1. Ti2Co2Ag (space group P4/mbm): r2SCAN meta-GGA colour CIELAB (L*) 78, colour CIELAB (a*) -3, colour CIELAB (b*) -1, colour CIELAB (C*) 3